Simulation summary

r2SCAN with the RPA's correction predicts that Mo7Ti in P4/mmm, tetragonal has a RPA-corrected mean E_vac for a set of vacancies of 3.73 eV.